Computed values

MgTe (112̄0) covered by ScGe₂ (010)
functional: r2SCAN+rVV10
remark: this method failed a lab check: work of separation
separation work: 0.878 J m⁻²

C1 Li2 N2 (space group I4/mmm), O incorporated on the N sublattice
functional: r2SCAN with HSE06 band edges
E(1+/0) - E_VBM: 2.88 eV
E_CBM - E(1+/0): 2.01 eV
E(0/1-) - E_VBM: 3.58 eV
E_CBM - E(0/1-): 1.31 eV

ordered Sr₂.₅Ca₁.₅RuN₄ (space group P1)
functional: HSE06
remark: doubtful
effective mass of electrons: 1.08 mₑ

Y5Cu (space group C2/m)
functional: r2SCAN
number of interstitial electrons per formula unit: 0.43